{"formula": "Y2PtSn4", "sg": "Amm2", "xc": "DFT-r2SCAN", "450 nm reflectance [%]": 54, "550 nm reflectance [%]": 55, "633 nm reflectance [%]": 57, "650 nm reflectance [%]": 57}
{"formula": "LiGdAu2", "sg": "P63/mmc", "xc": "DFT-r2SCAN", "Vzz(Li) [×10²¹ V/m²]": 0.13, "Li-site field-gradient asymmetry parameter": 0.01, "absolute value of eQV_zz/h at the lithium nucleus [MHz]": 0.128, "highest pure quadrupole resonance frequency of lithium [MHz]": 0.064, "Vzz(Gd) [×10²¹ V/m²]": -9.48, "Gd-site field-gradient asymmetry parameter": 0.03}
{"formula": "Cu7Sn3", "sg": "C2/m", "xc": "MACE-MPA-0 (machine-learned potential)", "remark": "without LO-TO splitting", "top zone-centre optical mode [cm-1]": 182}
{"formula": "Ir3ZnGa2", "sg": "P4/mmm", "xc": "DFT-PBEsol", "density of states within about 0.2 eV of the Fermi energy [states/eV per atom]": 0.177, "isotropic shear modulus μ (Hill approximation) [GPa]": 100.5, "E_VRH [GPa]": 265.2, "C11 [GPa]": 368.3, "C12 [GPa]": 187.9, "C13 [GPa]": 183.3}